DFT results

r²SCAN+rVV10 run on C11H20PPd (P-1) finished: hole effective mass at 8° from the b axis = 5.7 m0, hole effective mass at 18° from [101] = 35 m0
DFT (r2SCAN) run on ordered CaSe₀.₅S₀.₅ (P4/mmm) finished: hole eff. mass (ab plane) = 0.77 m0, c-axis hole effective mass = 0.89 m0
DFT (r2SCAN) run on Na₂NdDyS₄ (P2/m) finished: effective mass of holes at 8° to the bc-plane normal = 1.3 m0, mh* along b = 1.3 m0, effective mass of holes at 8° to the c-axis = 1.4 m0
DFT (r2SCAN) run on Cs₃NbF₆ (P1̄) finished: hole effective mass at 6° from the b axis = 32 m0
DFT (r2SCAN) run on Na4CaH6 (Cmcm) finished: effective mass of holes in the a direction = 2.3 m0, mh* along b = 2.8 m0, c-axis hole effective mass = 3.7 m0
DFT (r2SCAN) run on KNbB₂O₆ (Pmn2₁) finished: mh* along b = 1.8 m0, c-axis hole effective mass = 2.3 m0, effective mass of holes in the a direction = 3.5 m0
r²SCAN+U run on Ca2CoF7 (Pnma) finished: c-axis hole effective mass = 18 m0, mh* along b = 23 m0
r²SCAN+U+rVV10 run on FeSb2F12 (P-1) finished: effective mass of holes in the a direction = 14 m0
r²SCAN+rVV10 run on ordered Rb₀.₅K₂.₅Bi (P3m1) finished: hole eff. mass (ab plane) = 6.6 m0, c-axis hole effective mass = 3.4 m0
r²SCAN+rVV10 run on LiTlZrSe₃ (P2₁/m) finished: mh* (⊥ bc plane) = 0.52 m0, mh* along b = 0.65 m0, c-axis hole effective mass = 1.2 m0
DFT (r2SCAN) run on Rb₃ScTa₂O₈ (P3̄m1) finished: hole eff. mass (ab plane) = 3.4 m0, c-axis hole effective mass = 3.1 m0
r²SCAN+rVV10 run on Rb₂SrUSe₄ (P2/m) finished: mh* along b = 0.80 m0, valence-band hole effective mass at an angle of 8° to a = 10 m0, valence-band hole effective mass at an angle of 8° to the reciprocal axis c* = 47 m0